Formula	Symmetry	Theory	Result
InS	I4/mmm, #139	DFT-r2SCAN	volume of the conventional unit cell (8 atoms) 178.6 Å³
PdTa2O7	C2221, #20	r²SCAN+rVV10	cell volume 456.8 Å³; number of formula units Z 4
CaSnF6	Fm-3m, #225	DFT-r2SCAN	volume of the conventional unit cell (Z = 4) 598.4 Å³
CsAlSeTe	Fmmm, #69	DFT-PBE	unit-cell volume (Z = 8) 1143 Å³
KGaH4	F-43m	MACE-MPA-0 (machine-learned potential)	volume of the unit cell (24 atoms) 406.6 Å³; volume per atom 16.94 Å³
NpOSe	P4/nmm	DFT-PBEsol	unit cell volume 100.3 Å³; number of formula units Z 2
MgSiO3 post-perovskite	Cmcm, #63	rigid-ion Morse (force field)	conventional cell volume 174.0 Å³; number of formula units Z 4
CsRbSc2O4	Pmma, #51	r²SCAN+rVV10	conventional cell volume 243.4 Å³; number of formula units Z 2
K2SnTe5	I4/mcm, #140	DFT-r2SCAN	volume of the conventional unit cell (32 atoms) 1335 Å³
Ga4O5	C2/m, #12	DFT-r2SCAN	volume of the conventional unit cell (36 atoms) 429.1 Å³
Mg2Rh4AlSi	P4/mmm	MACE-MPA-0 (machine-learned potential)	conventional cell volume (8 atoms) 111.3 Å³; volume per atom 13.91 Å³
NiO	P42/mmc, #131	PET-OMAD-S (machine-learned potential)	volume of the conventional unit cell 38.08 Å³; number of atoms in the cell 4
CaZn2P2	P-3m1	DFT-r2SCAN	unit cell volume 95.00 Å³; number of formula units Z 1
Mg2Ga2O5	R3m, #160	DFT-r2SCAN	cell volume V (hexagonal axes, 27 atoms) 293.8 Å³
CoWN2	P63/mmc, #194	DFT-r2SCAN	unit-cell volume (8 atoms) 77.52 Å³; volume per atom 9.690 Å³
NiGeF6	R-3, #148	MACE-MPA-0 (machine-learned potential)	unit cell volume (hexagonal axes) 288.3 Å³; number of formula units Z 3; volume per atom 12.01 Å³
TiSn3O8	Immm, #71	DFT-PBE	unit cell volume (24 atoms) 290.6 Å³
V5NiRh4	Pmmm, #47	DFT-r2SCAN	cell volume V 131.8 Å³; number of formula units Z 1; volume per atom 13.18 Å³
LiMnGaF6	P321	DFT-HSE06	volume of the unit cell 310.0 Å³; number of formula units Z 3
NaOH	Pbcm, #57	DFT-PBEsol	unit cell volume (12 atoms) 115.3 Å³
AuCu2Mg	I-4m2, #119	DFT-HSE06	unit cell volume 118.4 Å³; number of formula units Z 2
LiMgRh3Cd	P-6, #174	DFT-PBE	unit cell volume 91.02 Å³; number of atoms in the cell 6
Ga2Al3Sb5	I-4m2, #119	PBEsol+D3(BJ)	volume of the conventional unit cell 570.7 Å³; number of formula units Z 2
La2RuAlO6	Fm-3m, #225	DFT (LDA)	unit-cell volume (40 atoms) 442.2 Å³
CSi3	Pmmn, #59	MS-B86bl	unit cell volume 119.7 Å³; number of formula units Z 2
Ag8Tl	I4/mmm, #139	DFT-r2SCAN	unit cell volume (Z = 2) 326.1 Å³; volume per atom 18.12 Å³
CaBr2	R-3m, #166	r²SCAN+rVV10	unit cell volume (hexagonal axes) 289.8 Å³; number of formula units Z 3
51R-SiC	R3m	GFN1-xTB (tight binding)	cell volume V (hexagonal axes) 1151 Å³; number of atoms in the cell 102
TiWCAs	P63mc, #186	DFT-HSE06	unit-cell volume (Z = 2) 103.9 Å³
TiMn2Cd	P4/mmm, #123	MACE-MPA-0 (machine-learned potential)	unit cell volume 62.30 Å³; number of atoms in the cell 4
In3B2As5	Imm2	DFT-PBEsol	volume of the unit cell (Z = 2) 427.8 Å³
NiSnO3	R-3, #148	r²SCAN+rVV10	volume of the conventional unit cell (hexagonal axes) 329.7 Å³; number of formula units Z 6; volume per atom 10.99 Å³